Calculations on CuHfNS (space group P4/nmm) with r2SCAN meta-GGA yield a calculated bandgap energy of 1.24 eV.